Nb3MnC (space group P4/nmm) by r2SCAN -> volume of the unit cell (30 atoms) 439.2 Å³
FeNi5 (space group Cmmm) by r2SCAN+rVV10 -> volume of the unit cell (Z = 2) 127.3 Å³